Calculated properties

Within r2SCAN+U, W2FeLi4SbO12 [P1, no. 1] is found to have a calculated VBM–CBM gap of 2.47 eV.

Within DFT-PBEsol, Cu2LuLaO2S2 [P4mm, no. 99] (remark: without LO-TO splitting) is found to have a highest-frequency Γ mode without LO–TO splitting of 513 cm^-1.

Y2B [R-3m, no. 166] was studied in DFT-PBEsol, where its min. optical phonon freq. at Γ (imag. as negative) equals 110.0 cm^-1.

Within DFT-PBEsol, CaLaIr [P3m1] is found to have an elastic stiffness coefficient c13 of 18.16 GPa, an elastic stiffness coefficient c33 of 31.12 GPa, an elastic stiffness coefficient c44 of 7.58 GPa, a polarization-averaged intraband plasma energy of 1.893 eV, an intraband plasma energy for polarisation parallel to the c axis of 2.021 eV and a mean ρ_0 × λ over crystal directions of 50.44 10⁻¹⁶ Ω m².

Within DFT-r2SCAN, HfLiNaO3 [C2/c, no. 15] is found to have an energy separation between the two highest valence bands of 0.11 eV.

Within DFT-HSE06, a neutral As vacancy (next to 4 Ga) in InGa2AsSb2 [Pm] (24-atom cell) is found to have a calculated energy gap between occupied and unoccupied states of 0.000 eV.

Ba2Cu2NiF12 [P-1] was studied in r2SCAN+U and HSE06, where its high-frequency relative permittivity equals 3.28, its ionic part of the relative permittivity equals 5.90, its refractive index equals 1.81, its birefringence equals 0.212, its reflectivity below the band gap equals 0.083 and its optical polarizability equals 23.1 Å³ per formula unit.

In2AlGa3Zn2 [Immm, no. 71] was studied in OFR2, where its near-Fermi-level density of states (DOS, window half-width ≈ 0.2 eV) equals 0.328 states/eV per atom.

Within DFT-r2SCAN, TiN(001)/InP(001) heterojunction with C replacing P at the interface (areal density 0.72 × 10¹⁴ cm⁻²) (remark: the Fermi level reaches a band edge; an idealized interface; this method failed its lab check on Si and Ge) is found to have an n-SBH shift relative to the undoped interface of 0.52 eV.

Within DFT-r2SCAN, BiCu2O2(AsO4) [Pnma] is found to have an average phonon frequency of the Bi atoms of 104 cm^-1, an average phonon frequency of the Cu atoms of 211 cm^-1, an average phonon frequency of the As atoms of 321 cm^-1 and an average phonon frequency of the O atoms of 440 cm^-1.

Within optB88-vdW, NiAu3Al8 [Pm-3m] is found to have a calculated VBM–CBM gap of 0.00 eV.

U4CoGa12 [Im-3m] was studied in DFT-r2SCAN, where its U-site μ_spin magnitude (incl. SOC) equals 2.13 Bohr magnetons.

Ba4Ta3VO12 [Im-3m] was studied in r2SCAN+U, where its Ba 5p PDOS per atom integrated over occupied states equals 5.9, its normalized first moment of the occupied Ba 5p projected density of states about E_F equals -14.16 eV, its Ta 5d PDOS per atom integrated over occupied states equals 2.5, its normalized first moment of the occupied Ta 5d projected density of states about E_F equals -6.62 eV, its V 3d PDOS per atom integrated over occupied states equals 3.4 and its normalized first moment of the occupied V 3d projected density of states about E_F equals -2.27 eV.

Within DFT-HSE06, Bi3Sr6IBr2 [C2/m, no. 12] (+1.5% (001) biaxial strain) is found to have a min. optical phonon freq. at Γ (imag. as negative) of 11.84 cm^-1.

Within DFT-PBEsol, TiBa6O8 [Fm-3m, no. 225] is found to have a min. optical phonon freq. at Γ (imag. as negative) of 11.78 cm^-1, a mean high-frequency relative permittivity of 4.285, a direction-averaged n(0) of 2.070 and a birefringence (n_e − n_o) of 0.000.

Within DFT-r2SCAN, chalcopyrite silver aluminum telluride(110) surface is found to have a surface energy of 0.32 J/m^2.

Within DFT-r2SCAN, CuInO(PO4) [Pnma] is found to have a ratio of bulk modulus to shear modulus of 2.63, a speed of sound (longitudinal) of 6.54 km s⁻¹, a sound velocity v_T (shear mode) of 3.29 km s⁻¹, an average speed of sound of 3.69 km s⁻¹, a Debye characteristic temperature of 481 K and a minimum lattice contribution to the thermal conductivity of 1.4 W/m-K.

Within DFT-r2SCAN, Mg3Pd4Si [I4/mmm] is found to have an ε″ (interband, 0.5 eV) of 67, an ε″ (interband, 0.75 eV) of 23, an ε″ (interband, 1 eV) of 17, an ε″ (interband, 1.25 eV) of 9.9, an ε″ (interband, 1.5 eV) of 6.4 and an ε″ (interband, 2 eV) of 5.0.

Within HSE06 with spin–orbit coupling, CB electrons in BiCsO2 [C2/c, no. 15] is found to have a thermoelectric power at 300 K and a carrier density of 1e+18 cm⁻³ of -573 μV K⁻¹, a thermoelectric power at 300 K and a carrier density of 1e+19 cm⁻³ of -376 μV K⁻¹, a thermoelectric power at 300 K and a carrier density of 1e+20 cm⁻³ of -191 μV K⁻¹ and a thermoelectric power at 300 K and a carrier density of 1e+21 cm⁻³ of -58 μV K⁻¹.

Au2Mo [Fd-3m, no. 227] was studied in PET-OMat-S (machine-learned potential), where its E_f equals 0.67 eV per atom.

Bi2Pd3Se2 [C2/m, no. 12] (under uniaxial strain of -0.75% in the [001] direction) was studied in DFT-r2SCAN, where its near-Fermi-level density of states (DOS, window half-width ≈ 0.4 eV) equals 0.305 states/eV per atom, its strain energy equals 0.220 meV atom⁻¹ and its tension-positive uniaxial stress equals -0.430 GPa.

Within DFT-r2SCAN, VPt5 [Cmmm] is found to have a V atomic magnetic moment μ(V) of 1.42 Bohr magnetons.

Within r2SCAN+rVV10, Na2CaP2S6·8H2O [C2/c] is found to have an electron effective mass along [010] of 0.95 mₑ, a c-axis electron effective mass of 0.96 mₑ and an electron effective mass m* parallel to the reciprocal axis a* of 1.8 mₑ.

Within r2SCAN+rVV10, C11H8FeN4O7 [P-1] is found to have a 11 component of the elastic stiffness tensor in Voigt notation of 17.7 GPa, a 12 component of the elastic stiffness tensor in Voigt notation of 16.4 GPa, a 13 component of the elastic stiffness tensor in Voigt notation of 17.4 GPa, a 22 component of the elastic stiffness tensor in Voigt notation of 75.3 GPa, a 23 component of the elastic stiffness tensor in Voigt notation of 26.5 GPa and a 33 component of the elastic stiffness tensor in Voigt notation of 45.4 GPa.